## C12H8N2O9P2VZn2 (space group P-1, No. 2)
r²SCAN+rVV10 results
VBM offset between the two spin channels: 1.44 eV
width of the fully spin-polarized energy window above the CBM: 0.00 eV

## LaO6RhTi (space group C2, No. 5)
DFT-r2SCAN results
VBM offset between the two spin channels: 0.18 eV
width of the fully spin-polarized energy window above the CBM: 1.92 eV